Computed values

[DFT (r2SCAN)] lutetium yttrium oxide (LuYO3) (P63/mmc): compression modulus = 152 GPa
[r2SCAN+rVV10 with HSE06 band edges] GaSr2SiP (P21/m), Si vacancy (VSi) (remark: further charges may be stable): (2+/1+) CTL above the VBM = 0.39 eV, (2+/1+) CTL below the CBM = 0.05 eV, (1+/0) CTL above the VBM = 0.43 eV, (1+/0) CTL below the CBM = 0.01 eV
[rVV10] CdSnSCl2 (Cmcm), sheet, 1 layer: cleavage energy = 0.54 J/m^2
[hybrid DFT (HSE06)] cesium lithium mercury telluride (CsLiHgTe2) (I-4m2), substitutional Ba on the Cs site (BaCs): (1+/0) CTL above the VBM = 1.49 eV, (1+/0) CTL below the CBM = 0.01 eV
[HSE06 with spin–orbit coupling] In0.25Al0.125Ga0.625As/Ga0.6875Al0.3125As heterostructure grown on GaAs(001): CBO (Ga0.6875Al0.3125As relative to In0.25Al0.125Ga0.625As) = 0.349 eV, VBO (In0.25Al0.125Ga0.625As relative to Ga0.6875Al0.3125As) = 0.213 eV, calculated bandgap of In0.25Al0.125Ga0.625As = 1.155 eV, calculated bandgap of Ga0.6875Al0.3125As = 1.718 eV
[r2SCAN+rVV10] C10H6Br2O2 (P21/c): C 2p electron count per atom (filled states) = 2.6, mean energy of the filled carbon 2p states measured from the valence band edge = -4.76 eV, H 1s electron count per atom (filled states) = 0.7, mean energy of the filled hydrogen 1s states measured from the valence band edge = -5.59 eV, O 2p electron count per atom (filled states) = 4.4, mean energy of the filled oxygen 2p states measured from the valence band edge = -3.96 eV
[SevenNet-0 (machine-learned potential)] lithium zinc nitride (Li4ZnN2) (R-3m): average volume per atom = 10.5 Å³/atom
[DFT (r2SCAN)] MgIn2Ga6 (P6/mmm): free-carrier plasma frequency = 8.34 eV, v_F,rms = 11.0 ×10⁵ m/s, λ × ρ_0 = 8.42 ×10⁻¹⁶ Ω m², minimum plasma energy ħω_p = 8.13 eV, maximum Drude plasma frequency = 8.74 eV, ρ × λ (best axis) = 7.77 ×10⁻¹⁶ Ω m²
[r2SCAN+rVV10] lanthanum copper selenide (La3CuSe6) (P21/m): calculated smallest direct band-gap energy E_g,dir = 1.16 eV
[DFT (r2SCAN)] 4H hexagonal silver, substitutional Li dopant (LiAg) (site 2 of 2), 1 in 36: substitution energy = -0.47 eV
[DFT (r2SCAN)] intermetallic ScHfFeCo (P4mm): ρλ figure of merit along the worst transport axis = 25.4 ×10⁻¹⁶ Ω m², current spin polarisation P = 25 %
[DFT (r2SCAN)] barium indium antimonide (Ba3In2Sb4) (Pnma), no spin: theoretical density = 5.52 g/cm³, cohesive energy of the solid = 3.17 eV/atom